Calculated properties

compound & symmetry & theory & remark & static k value \\
\hline
alpha-aluminum sulfide & - & DFT (PBE) & - & 8.6 \\
TlPaO4 & P-4m2 & DFT (PBEsol) & - & 55.1 \\
SnPtS2Se2 & Pm & PBE+D3(BJ) & doubtful & 22.4 \\
TlScTe2 & I4/mcm & r2SCAN+rVV10 & - & 27.1 \\
monoclinic Cu$_{3}$AlRh$_{2}$O$_{6}$ & C2/m & DFT (PBEsol) & - & 11.2 \\
trigonal ordered Mg$_{0.5}$Zn$_{0.5}$Se & P3m1 & DFT (PBE) & - & 9.1 \\
tetragonal Rb$_{2}$PtI$_{4}$ & P4/mmm & r2SCAN+rVV10 & - & 5.1 \\
trigonal HgZn$_{2}$S$_{3}$ & P3m1 & DFT (PBEsol) & doubtful & 12.9 \\